Calculated properties

| Compound | Symmetry | Theory | Result |
|---|---|---|---|
| As1 P2 Te1 Y4 | #65 | MS0 | cell volume (16 atoms) 398.3 Å³ |
| CsKSb2O4 | C2 | hybrid DFT (HSE06) | cell volume (16 atoms) 379.1 Å³ |
| BaZnGa | Pnma | DFT (PBEsol) | cell volume (Z = 4) 291.4 Å³ |
| Al5GaSi6P6 | Cm | DFT (PBEsol) | cell volume 732.3 Å³; number of formula units Z 2; volume per atom 20.34 Å³ |
| Hg6 Se5 Te1 | #156 | r2SCAN+rVV10 | cell volume (12 atoms) 359.5 Å³ |
| C5H4Br2OS2 | #15 | MACE-MPA-0+D3(BJ) (machine-learned potential) | cell volume (Z = 4) 881.8 Å³; volume per atom 15.75 Å³ |
| In1 Ni4 Pd8 Sc3 | #139 | DFT (r2SCAN) | cell volume 471.7 Å³; number of atoms in the cell 32; volume per atom 14.74 Å³ |
| tetragonal PbO | - | DFT-LDA | cell volume 75.19 Å³; number of formula units Z 2 |